1. CaInMo2O8 [I-4, #82]: r2SCAN+U average atomic basin volume of calcium from Bader analysis 11.0 Å³, average atomic basin volume of indium from Bader analysis 11.5 Å³, average atomic basin volume of molybdenum from Bader analysis 10.0 Å³, average atomic basin volume of oxygen from Bader analysis 12.9 Å³
2. TaV2Te6 [C2/m, #12]: r2SCAN+rVV10 average atomic basin volume of tantalum from Bader analysis 15.6 Å³, average atomic basin volume of vanadium from Bader analysis 11.6 Å³, average atomic basin volume of tellurium from Bader analysis 34.8 Å³
3. yttrium chromate(V) (YCrO4) [I4122, #98]: r2SCAN+U average atomic basin volume of yttrium from Bader analysis 12.0 Å³, average atomic basin volume of chromium from Bader analysis 7.6 Å³, average atomic basin volume of oxygen from Bader analysis 14.9 Å³
4. MgRhAl5 [P4/mmm]: r2SCAN meta-GGA average atomic basin volume of magnesium from Bader analysis 5.7 Å³, average atomic basin volume of rhodium from Bader analysis 36.5 Å³, average atomic basin volume of aluminum from Bader analysis 15.1 Å³
5. C6H4CuN4O2 [P21/c, #14]: r2SCAN+rVV10 average atomic basin volume of copper from Bader analysis 11.2 Å³, average atomic basin volume of carbon from Bader analysis 9.0 Å³, average atomic basin volume of oxygen from Bader analysis 15.1 Å³, average atomic basin volume of nitrogen from Bader analysis 13.7 Å³, average atomic basin volume of hydrogen from Bader analysis 6.1 Å³
6. Sr4La2Bi3O2 [I4/mmm]: r2SCAN+rVV10 average atomic basin volume of strontium from Bader analysis 19.6 Å³, average atomic basin volume of lanthanum from Bader analysis 26.6 Å³, average atomic basin volume of bismuth from Bader analysis 54.6 Å³, average atomic basin volume of oxygen from Bader analysis 17.3 Å³
7. LaGa2Ge [P4/mmm, #123]: r2SCAN meta-GGA average atomic basin volume of lanthanum from Bader analysis 21.2 Å³, average atomic basin volume of gallium from Bader analysis 21.2 Å³, average atomic basin volume of germanium from Bader analysis 24.1 Å³
8. Rb3PuF7 [Cm, #8]: r2SCAN+U average atomic basin volume of rubidium from Bader analysis 26.1 Å³, average atomic basin volume of plutonium from Bader analysis 16.1 Å³, average atomic basin volume of fluorine from Bader analysis 17.1 Å³
9. Mg7InGa5 [Imm2, #44]: r2SCAN meta-GGA average atomic basin volume of magnesium from Bader analysis 9.8 Å³, average atomic basin volume of indium from Bader analysis 35.6 Å³, average atomic basin volume of gallium from Bader analysis 32.1 Å³
10. Ca2Au2Ga [Immm, #71]: r2SCAN meta-GGA average atomic basin volume of calcium from Bader analysis 14.5 Å³, average atomic basin volume of gold from Bader analysis 30.9 Å³, average atomic basin volume of gallium from Bader analysis 24.7 Å³
11. Na3Y2MnSe6 [C2/m]: r2SCAN meta-GGA average atomic basin volume of sodium from Bader analysis 9.6 Å³, average atomic basin volume of yttrium from Bader analysis 15.0 Å³, average atomic basin volume of manganese from Bader analysis 12.0 Å³, average atomic basin volume of selenium from Bader analysis 36.8 Å³
12. Ba3AgSn3 [C2/m, #12]: r2SCAN meta-GGA average atomic basin volume of barium from Bader analysis 31.5 Å³, average atomic basin volume of silver from Bader analysis 30.3 Å³, average atomic basin volume of tin from Bader analysis 43.5 Å³